| crystal | symmetry | case | method | remark | result | measured |
|---|---|---|---|---|---|---|
| Cs3MnO4 | I-42m | - | r2SCAN+U | - | formation energy -1.73 eV/atom | - |
| tetragonal Rb2CaH4 (001) covered by orthorhombic InBr (010) | - | - | r2SCAN+rVV10 | - | ideal work of separation (W_sep) 0.301 J/m^2; shortest film–substrate distance 2.74 angstrom; potential step due to the interface dipole 1.16 eV | - |
| MnZnCa2O5 | Cmc21 | - | r2SCAN+U | - | stiffness matrix element C44 70.1 GPa; stiffness matrix element C55 37.9 GPa; stiffness matrix element C66 66.2 GPa | - |
| monoclinic WP2 | - | sheared by +5.4% between the [100] and [010] axes | PBEsol | - | total EPC strength λ 0.332; conduction-electron mean free path at 300 K 6.084 nm | - |
| CrV5Ge2 | P-4m2 | - | r2SCAN | - | magnetic moment 0.00 Bohr magnetons per atom | - |
| Nb5TiC6 | C2/m | - | r2SCAN | - | density of states at the Fermi energy 0.35 per eV per atom | - |
| TeSeO | P21/m | electrons | r2SCAN + SOC | - | Seebeck coefficient S at T = 900 K and doping concentration 1e+18 cm⁻³ -639 uV/K; Seebeck coefficient S at T = 900 K and doping concentration 1e+19 cm⁻³ -442 uV/K; Seebeck coefficient S at T = 900 K and doping concentration 1e+20 cm⁻³ -256 uV/K; Seebeck coefficient S at T = 900 K and doping concentration 1e+21 cm⁻³ -122 uV/K | - |
| Fm-3m BaO(100) on Pca21 Bi2MoO6(100) | - | - | r2SCAN+rVV10 | - | ideal work of separation (W_sep) 1.19 J/m^2; shortest film–substrate distance 2.11 angstrom; potential step due to the interface dipole -2.67 eV | - |
| Hf3Ni2Ge3 | Cmcm | - | r2SCAN | - | worst-axis ρ0λ 23.5 ×10⁻¹⁶ Ω m² | - |
| CuSc4Te | P21/m | - | r2SCAN | - | mean density of states in a window of roughly ±0.4 eV centred on EF 0.953 states/eV per atom | - |
| Fe9Zr2Er (0001) | R-3m | - | r2SCAN | - | γ_surf 2.24 J/m^2 | - |
| CuNiBa6 | P-31c | - | HSE12 | - | computed band-gap energy 0.00 eV | - |
| Rb2Cd(SeO3)2 | R-3m | O vacancy | DD-RSH-CAM | - | (+2/+1) CTL above the VBM 2.15 eV; (+2/+1) CTL below the CBM 5.36 eV; (+1/0) CTL above the VBM 3.51 eV; (+1/0) CTL below the CBM 4.00 eV; (0/-1) CTL above the VBM 6.20 eV; (0/-1) CTL below the CBM 1.30 eV | - |
| BaSrDy4O8 | Pmc21 | (010) surface | r2SCAN | 4f levels left out | surface IP 4.97 eV | - |
| W2C | Pbcn | - | r2SCAN | - | maximum phonon wavenumber 734 cm^-1; average phonon wavenumber 317 cm^-1; θD (from mean phonon frequency) 609 K; largest phonon DOS gap 381 cm^-1; E_ZPE 59.0 meV/atom; isochoric specific heat capacity (298 K) 0.155 J g⁻¹ K⁻¹ | W2C (phase not stated): Debye temperature = 330 K |
| Mg2HgZnSe4 | I-42m | Zn vacancy, in the growth that favours it most | r2SCAN+rVV10 with HSE06 band edges | further charges may be stable | defect formation energy at mid-gap 1.84 eV | - |